compound	space group	theory	result
CsAcTa2O7	P4/mmm, #123	r2SCAN shifted to the HSE06 gap	zero-frequency electronic refractive index 1.95; ε∞ 3.80; refractive index at 589 nm 1.98; long-wavelength birefringence 0.055; birefringence at a wavelength of 589 nm 0.054; Abbe coefficient 40
Ba2Eu(AsO4)2	R-3m	r2SCAN shifted to the HSE06 gap	zero-frequency electronic refractive index 1.77; ε∞ 3.15; refractive index at 589 nm 1.80; long-wavelength birefringence 0.012; birefringence at a wavelength of 589 nm 0.012; direct-transition absorption onset at α = 1 × 10⁴ cm⁻¹ 3.64 eV
Cd2ZrF8	I-42m, #121	r2SCAN shifted to the HSE06 gap	zero-frequency electronic refractive index 1.56; ε∞ 2.44; refractive index at 589 nm 1.57; long-wavelength birefringence 0.001; birefringence at a wavelength of 589 nm 0.001; Abbe coefficient 74
C8H7BaNO5	P-1, #2	r2SCAN+rVV10 shifted to the HSE06 gap	zero-frequency electronic refractive index 1.80; ε∞ 3.22; refractive index at 589 nm 1.85; long-wavelength birefringence 0.374; birefringence at a wavelength of 589 nm 0.424; Abbe coefficient 20
KNaCaSn	F-43m	r2SCAN shifted to the HSE06 gap	zero-frequency electronic refractive index 3.40; ε∞ 11.5; refractive index at 589 nm 4.34; direct-transition absorption onset at α = 1 × 10⁴ cm⁻¹ 1.48 eV; computed optical absorption onset relative to Eg 0.38 eV; direct-transition absorption onset at α = 10 × 10⁴ cm⁻¹ 1.57 eV
CsNa(ClO4)2	R-3m, #166	r2SCAN shifted to the HSE06 gap	zero-frequency electronic refractive index 1.57; ε∞ 2.46; refractive index at 589 nm 1.58; long-wavelength birefringence 0.006; birefringence at a wavelength of 589 nm 0.006; Abbe coefficient 78
Li2Ca2IrO6	C2/m	r2SCAN shifted to the HSE06 gap	zero-frequency electronic refractive index 2.12; ε∞ 4.49; refractive index at 589 nm 2.35; long-wavelength birefringence 0.163; birefringence at a wavelength of 589 nm 0.251; direct-transition absorption onset at α = 1 × 10⁴ cm⁻¹ 2.35 eV
YWB4	Pbam, #55	r2SCAN shifted to the HSE06 gap	zero-frequency electronic refractive index 5.32; ε∞ 28.3; refractive index at 589 nm 3.78; long-wavelength birefringence 0.413; birefringence at a wavelength of 589 nm 0.541; direct-transition absorption onset at α = 1 × 10⁴ cm⁻¹ 0.59 eV